PBE predicts that BiSb7Te3Se3 in Cm, No. 8 has a unit cell volume (28 atoms) of 884.6 Å³. r2SCAN predicts that CsKAgSbCl6 in F-43m has a volume of the unit cell (40 atoms) of 1209 Å³. PBEsol predicts that BaAl2SnO6 in P4/mmm, No. 123 has a cell volume (10 atoms) of 106.6 Å³ and a volume per atom of 10.66 Å³. r2SCAN gives Ba2ScO4 in I4/mmm, No. 139 a conventional cell volume of 231.2 Å³ and a number of formula units Z of 2. HSE06 gives MgZn2Se3 in Cc, No. 9 a unit cell volume of 581.0 Å³ and a number of atoms in the cell of 24. r2SCAN predicts that GaSi3 in Pmma, No. 51 has a volume of the conventional unit cell of 312.8 Å³ and a number of atoms in the cell of 16. HSE06 predicts that NaMn2AuP2 in I4mm has a unit cell volume (Z = 2) of 261.5 Å³. r2SCAN predicts that IrPb in Cmcm, No. 63 has a unit cell volume of 168.8 Å³ and a number of formula units Z of 4.